β-AlGaO3/β-In0.25Ga1.75O3 on β-Ga2O3(−201) was studied in a dielectric-dependent hybrid with spin–orbit coupling, where its barrier height for electrons going from the first layer to the second layer equals -0.885 eV, its theoretical bandgap of the first layer equals 6.054 eV and its theoretical bandgap of the second layer equals 4.871 eV. Within a dielectric-dependent hybrid with spin–orbit coupling, the interface of La₀.₅Bi₀.₅InO₃ with PbHfO₃ on PbHfO₃(001) (remark: this method failed a lab check: barrier for electrons) is found to have a barrier height for electrons going from the first layer to the second layer of -0.351 eV. InAs0.875P0.125/InP on AlAs0.4375Sb0.5625(001) was studied in HSE06 with spin–orbit coupling, where its barrier height for electrons going from the first layer to the second layer equals 0.406 eV, its barrier height for holes going from the first layer to the second layer equals 0.430 eV, its theoretical bandgap of the first layer equals 0.440 eV and its theoretical bandgap of the second layer equals 1.276 eV. Within HSE06 with spin–orbit coupling, the interface of MgZnO (Mg fraction 0.25) with MgZnO (Mg fraction 0.125) on Mg₀.₃₇₅Zn₀.₆₂₅O(0001) is found to have a barrier height for electrons going from the first layer to the second layer of -0.187 eV, a theoretical bandgap of the first layer of 3.037 eV and a theoretical bandgap of the second layer of 2.743 eV. the interface of AlAsP (P fraction 0.4375) with GaP on GaP(001) was studied in HSE06 with spin–orbit coupling, where its barrier height for electrons going from the first layer to the second layer equals 0.564 eV, its barrier height for holes going from the first layer to the second layer equals -0.151 eV, its theoretical bandgap of the first layer equals 1.806 eV and its theoretical bandgap of the second layer equals 2.218 eV. GaSb/In0.125Al0.4375Ga0.4375Sb on AlSb(001) was studied in HSE06 with spin–orbit coupling, where its barrier height for electrons going from the first layer to the second layer equals 0.370 eV, its barrier height for holes going from the first layer to the second layer equals 0.211 eV, its theoretical bandgap of the first layer equals 0.466 eV and its theoretical bandgap of the second layer equals 1.046 eV. Within HSE06 with spin–orbit coupling, the interface of MgS with HgMgS (Hg fraction 0.1875) on GaAs(001) is found to have a barrier height for electrons going from the first layer to the second layer of -0.845 eV, a barrier height for holes going from the first layer to the second layer of -0.494 eV, a theoretical bandgap of the first layer of 4.534 eV and a theoretical bandgap of the second layer of 3.195 eV. Within HSE06 with spin–orbit coupling, Al0.75Ga0.25As0.8125P0.1875/In0.4375Ga0.5625P on GaAs(001) is found to have a barrier height for electrons going from the first layer to the second layer of 0.034 eV, a barrier height for holes going from the first layer to the second layer of -0.020 eV, a theoretical bandgap of the first layer of 1.941 eV and a theoretical bandgap of the second layer of 1.955 eV. Zn0.625Cd0.375Se/MgS0.5625Se0.4375 on Zn0.75Cd0.25Se(001) was studied in HSE06 with spin–orbit coupling, where its barrier height for electrons going from the first layer to the second layer equals 0.878 eV, its barrier height for holes going from the first layer to the second layer equals 1.17 eV, its theoretical bandgap of the first layer equals 1.84 eV and its theoretical bandgap of the second layer equals 3.89 eV. Within HSE06 with spin–orbit coupling, the interface of In₀.₃₇₅Al₀.₅Ga₀.₁₂₅N with GaN on GaN(10−10) is found to have a barrier height for electrons going from the first layer to the second layer of 0.490 eV and a theoretical bandgap of the second layer of 3.222 eV. the interface of ZnCdSe (Zn fraction 0.875) with ZnSe on GaAs(001) was studied in HSE06 with spin–orbit coupling, where its barrier height for electrons going from the first layer to the second layer equals 0.138 eV, its barrier height for holes going from the first layer to the second layer equals 0.0410 eV, its theoretical bandgap of the first layer equals 2.14 eV and its theoretical bandgap of the second layer equals 2.32 eV. Within HSE06 with spin–orbit coupling, the interface of InAs with In₀.₁₈₇₅Al₀.₆₈₇₅Ga₀.₁₂₅As₀.₃₇₅Sb₀.₆₂₅ on InP(001) is found to have a barrier height for electrons going from the first layer to the second layer of 1.18 eV, a barrier height for holes going from the first layer to the second layer of -0.191 eV, a theoretical bandgap of the first layer of 0.319 eV and a theoretical bandgap of the second layer of 1.31 eV. the interface of β-Al₀.₅In₀.₂₅Ga₁.₂₅O₃ with β-Al₁.₂₅In₀.₂₅Ga₀.₅O₃ on β-AlIn₀.₅Ga₀.₅O₃(−201) was studied in a dielectric-dependent hybrid with spin–orbit coupling, where its barrier height for electrons going from the first layer to the second layer equals 0.446 eV, its theoretical bandgap of the first layer equals 5.06 eV and its theoretical bandgap of the second layer equals 5.83 eV. the interface of AlGaAs (Al fraction 0.625) with AlAs on GaAs(001) was studied in HSE06 with spin–orbit coupling, where its barrier height for electrons going from the first layer to the second layer equals -0.208 eV, its barrier height for holes going from the first layer to the second layer equals 0.225 eV, its theoretical bandgap of the first layer equals 1.955 eV and its theoretical bandgap of the second layer equals 1.971 eV. the interface of MgS₀.₅₆₂₅Se₀.₁₈₇₅Te₀.₂₅ with HgMgS (Hg fraction 0.6875) on InP(001) was studied in HSE06 with spin–orbit coupling, where its barrier height for electrons going from the first layer to the second layer equals -1.842 eV, its barrier height for holes going from the first layer to the second layer equals 0.093 eV, its theoretical bandgap of the first layer equals 3.049 eV and its theoretical bandgap of the second layer equals 1.300 eV. Within a dielectric-dependent hybrid with spin–orbit coupling, K0.5Ag0.5TaO3/LaGa0.75Sc0.25O3 on LaGa0.75Sc0.25O3(001) (remark: this method failed a lab check: barrier for electrons) is found to have a barrier height for electrons going from the first layer to the second layer of 2.610 eV. the interface of InGaP (In fraction 0.9375) with InAlAs (In fraction 0.4375) on InP(001) was studied in HSE06 with spin–orbit coupling, where its barrier height for electrons going from the first layer to the second layer equals 0.311 eV, its barrier height for holes going from the first layer to the second layer equals -0.148 eV, its theoretical bandgap of the first layer equals 1.365 eV and its theoretical bandgap of the second layer equals 1.528 eV. Within HSE06 with spin–orbit coupling, GaAs0.4375Sb0.5625/AlAs0.75Sb0.25 on InP(001) is found to have a barrier height for electrons going from the first layer to the second layer of 0.142 eV, a barrier height for holes going from the first layer to the second layer of 0.665 eV, a theoretical bandgap of the first layer of 0.693 eV and a theoretical bandgap of the second layer of 1.50 eV. Within a dielectric-dependent hybrid with spin–orbit coupling, β-Al0.75In0.5Ga0.75O3/β-Al0.25In0.25Ga1.5O3 on β-Ga2O3(001) is found to have a barrier height for electrons going from the first layer to the second layer of -0.060 eV, a theoretical bandgap of the first layer of 4.990 eV and a theoretical bandgap of the second layer of 5.036 eV. Within HSE06 with spin–orbit coupling, the interface of GaAs with Al₀.₂₅Ga₀.₇₅As₀.₄₃₇₅P₀.₅₆₂₅ on GaAs(001) is found to have a barrier height for electrons going from the first layer to the second layer of 0.191 eV, a barrier height for holes going from the first layer to the second layer of 0.307 eV, a theoretical bandgap of the first layer of 1.30 eV and a theoretical bandgap of the second layer of 1.80 eV. CaHfO3/LaAl0.25Sc0.75O3 on Ca0.5Pb0.5SnO3(001) was studied in a dielectric-dependent hybrid with spin–orbit coupling (remark: this method failed a lab check: barrier for electrons), where its barrier height for electrons going from the first layer to the second layer equals 0.087 eV. Within HSE06 with spin–orbit coupling, the interface of In₀.₇₅Al₀.₂₅P₀.₉₃₇₅Sb₀.₀₆₂₅ with CdMgS (Cd fraction 0.375) on In₀.₇₅Al₀.₂₅P₀.₉₃₇₅Sb₀.₀₆₂₅(110) (remark: this method failed a lab check: barrier for electrons) is found to have a barrier height for electrons going from the first layer to the second layer of 0.00683 eV. the interface of InP with Zn₀.₅₆₂₅Mg₀.₄₃₇₅S₀.₄₃₇₅Te₀.₅₆₂₅ on InP(110) was studied in HSE06 with spin–orbit coupling (remark: this method failed a lab check: barrier for electrons), where its barrier height for electrons going from the first layer to the second layer equals 0.708 eV. Within a dielectric-dependent hybrid with spin–orbit coupling, the interface of BaSnO₃ with PbHf₀.₂₅Sn₀.₇₅O₃ on PrScO₃(001) (remark: this method failed a lab check: barrier for electrons) is found to have a barrier height for electrons going from the first layer to the second layer of 0.978 eV.